rhombohedral ordered CoGe0.25Si0.75 (R3); PET-OMat-S (machine-learned potential); unit-cell volume (hexagonal axes, 24 atoms) 270.2 Å³; volume per atom 11.26 Å³
SnPbSi2CGe3 (Cm); HSE06 hybrid DFT; unit cell volume 351.3 Å³; number of formula units Z 2
orthorhombic Cd3Zn2Se2Te3 (Imm2); SevenNet-0 (machine-learned potential); conventional cell volume 616.2 Å³; number of formula units Z 2; volume per atom 30.81 Å³
hexagonal NaCuSe (P6_3/mmc); r2SCAN meta-GGA; volume of the conventional unit cell 119.5 Å³; number of formula units Z 2
rhombohedral InB4N4P (R3m); PET-OMat-S (machine-learned potential); volume of the conventional unit cell (hexagonal axes) 260.3 Å³; number of atoms in the cell 30; volume per atom 8.678 Å³
hexagonal FrLaS2 (P6_3/mmc); SCAN+rVV10; volume of the conventional unit cell (Z = 2) 263.6 Å³
trigonal ThMg2P2 (P-3m1); r2SCAN meta-GGA; conventional cell volume (Z = 1) 106.8 Å³
orthorhombic HfMo2Si6 (C222); r2SCAN meta-GGA; unit cell volume 254.8 Å³; number of atoms in the cell 18
monoclinic Pd3Ni3Ge2Si (Pm); RPBE; cell volume (9 atoms) 125.9 Å³
YCu4Al (F-43m); PET-MAD-S 1.6 (machine-learned potential); unit cell volume 351.9 Å³; number of formula units Z 4
SiGe (P3m1); GFN1-xTB (tight binding); conventional cell volume 231.5 Å³; number of formula units Z 5
orthorhombic LaGe (Cmcm); r2SCAN meta-GGA; cell volume V (Z = 4) 216.2 Å³